First-principles data

Calculations on Sr$_{3}$AuSn$_{3}$ (C2/m, No. 12) with r²SCAN yield a volume of the conventional unit cell (Z = 4) of 872.5 Å³. Calculations on MgCdSb$_{2}$ (P4$_{2}$/mmc, No. 131) with r2SCAN+rVV10 yield a cell volume V of 281.0 Å³, a number of formula units Z of 2 and a volume per atom of 35.13 Å³. With PET-OMat-S (machine-learned potential), we obtain for LuYFe4 (F-43m) a unit-cell volume of 369.5 Å³ and a number of atoms in the cell of 24. Calculations on PdZnF$_{6}$ (R$\bar{3}$, No. 148) with GGA-PBEsol yield a cell volume V (hexagonal axes, Z = 3) of 291.9 Å³ and a volume per atom of 12.16 Å³. With r²SCAN, we obtain for Ti$_{2}$Nb$_{2}$Cr$_{6}$CoNi (P2/m, No. 10) a unit cell volume of 157.9 Å³ and a number of formula units Z of 1. With r²SCAN, we obtain for Sm$_{2}$PbO (P4/nmm, No. 129) a unit cell volume of 192.6 Å³, a number of formula units Z of 2 and a volume per atom of 24.07 Å³. Calculations on Ru$_{2}$Si (Pnma, No. 62) with PET-OMat-S (machine-learned potential) yield a unit cell volume of 158.9 Å³ and a number of atoms in the cell of 12. Calculations on YPdGa (Pnma, No. 62) with GGA-PBEsol yield a unit cell volume (12 atoms) of 228.7 Å³ and a volume per atom of 19.06 Å³. With SevenNet-0 (machine-learned potential), we obtain for AlNbO$_{4}$ (P2$_{1}$/c, No. 14) a cell volume (Z = 2) of 115.0 Å³. With GGA-PBEsol, we obtain for ReCr$_{8}$ (I4/mmm, No. 139) a unit-cell volume (18 atoms) of 208.5 Å³ and a volume per atom of 11.58 Å³. With r²SCAN, we obtain for RhCuAl$_{2}$ (P4/mmm, No. 123) a cell volume V of 52.35 Å³ and a number of atoms in the cell of 4. With PET-OMat-S (machine-learned potential), we obtain for Sc$_{4}$FeCo$_{3}$Rh$_{4}$ (P2/m, No. 10) a unit cell volume (Z = 1) of 182.8 Å³ and a volume per atom of 15.24 Å³. With SevenNet-0 (machine-learned potential), we obtain for K2PdO2 (Cmc21) a unit cell volume of 348.8 Å³ and a number of formula units Z of 4. With MACE-MPA-0 (machine-learned potential), we obtain for Y$_{5}$GaAl$_{4}$ (P4/mmm, No. 123) a cell volume of 237.2 Å³ and a number of formula units Z of 1. Calculations on Ag₂MgSiTe₄ (I4̄2m, tetragonal) with HSE yield a unit cell volume of 501.5 Å³ and a number of formula units Z of 2. With GGA-PBEsol, we obtain for Mg$_{3}$SSe$_{2}$ (P3m1, No. 156) a cell volume V (12 atoms) of 298.8 Å³ and a volume per atom of 24.90 Å³. Calculations on TiTaRu$_{2}$Ga$_{4}$ (P4mm, No. 99) with optB86b-vdW yield a volume of the unit cell of 126.3 Å³ and a number of formula units Z of 1. With rVV10, we obtain for WTa2S5Te (P3m1) a cell volume V of 184.7 Å³ and a number of formula units Z of 1. With PET-OMAD-S (machine-learned potential), we obtain for Sc2SeS (R3m) a volume of the conventional unit cell (hexagonal axes) of 221.8 Å³, a number of formula units Z of 3 and a volume per atom of 18.49 Å³. With GGA-PBEsol, we obtain for Ho3ScN4 (Pm-3m) (remark: not the ground state) a cell volume of 105.7 Å³ and a number of formula units Z of 1. Calculations on cobalt copper rhodium oxide (CoCuRh₄O₈) (F4̄3m, cubic) with GGA-PBEsol yield a cell volume (56 atoms) of 604.4 Å³. Calculations on Ir$_{3}$Fe$_{3}$Pd (Cmcm, No. 63) with PET-OMat-S (machine-learned potential) yield a unit cell volume (Z = 4) of 380.0 Å³. With HSE, we obtain for LaYO$_{3}$ (Pnma, No. 62) a unit cell volume of 283.4 Å³ and a number of formula units Z of 4. Calculations on TiVGe$_{2}$ (Cmmm, No. 65) with GGA-PBEsol yield a cell volume (Z = 2) of 118.0 Å³ and a volume per atom of 14.75 Å³.